Calculated properties

Within r²SCAN+rVV10, Ir4GeSi [P4mm, no. 99] is found to have a volume of the conventional unit cell of 87.52 Å³, a number of formula units Z of 1 and a volume per atom of 14.59 Å³.
Within r²SCAN+rVV10, Rb2PdSe6 [P-4] is found to have a volume of the conventional unit cell (18 atoms) of 543.2 Å³.
Within DFT-PBEsol, Al2Pt2Co2NbTi [C222, no. 21] is found to have a volume of the conventional unit cell (16 atoms) of 221.0 Å³.
Within revTPSS, Nb7TaP8 [Fmm2, no. 42] is found to have a volume of the conventional unit cell of 1005 Å³ and a number of formula units Z of 4.
Within DFT-r2SCAN, MgNb2Pt9 [P4/mmm] is found to have a volume of the conventional unit cell (12 atoms) of 186.7 Å³.
Within DFT-r2SCAN, Al2Ir6B [Fm-3m, no. 225] is found to have a volume of the conventional unit cell of 487.1 Å³, a number of atoms in the cell of 36 and a volume per atom of 13.53 Å³.
Within DFT (LDA), ScSbSeTe2 [C2/m] is found to have a volume of the conventional unit cell (Z = 4) of 553.4 Å³ and a volume per atom of 27.67 Å³.
CoPtGeSi [Pmc21] was studied in DFT-PBEsol, where its volume of the conventional unit cell (8 atoms) equals 110.1 Å³ and its volume per atom equals 13.76 Å³.